First-principles data

## AlAs(110) deposited on SrHfO3(001)
r2SCAN+rVV10 results
ideal work of separation (W_sep): 1.87 J m-2
closest atomic contact across the interface: 1.78 Å
dipole potential step across the interface: 2.08 eV